Simulation summary

r2SCAN+rVV10 run on CdSr2P2 in Cmc21 finished: cell volume V = 534.2 Å³, number of formula units Z = 4
SevenNet-l3i5 (machine-learned potential) run on KRbBr2 in P4/mmm finished: volume of the unit cell = 140.3 Å³, number of atoms in the cell = 4
r²SCAN run on La3O2N in Pnma finished: conventional cell volume = 421.0 Å³, number of atoms in the cell = 24
DFT-LDA run on LiKTe in P4/nmm finished: conventional cell volume = 165.6 Å³, number of formula units Z = 2, volume per atom = 27.60 Å³